crystal; symmetry; method; energy above the ground-state hull [meV per atom]; atomization energy per atom [eV/atom]; D(EF) [per eV per atom]; unenhanced Sommerfeld coefficient γ [mJ/(mol K²)]; calculated density [g/cc]
Fe-Rh-Pd compound Fe2RhPd3; Cmmm; r2SCAN; 65; 4.63; 0.51; 7.14; 10.49
Pd2GeAs; Pmc21; r2SCAN; 82; 4.09; 0.43; 4.04; 8.97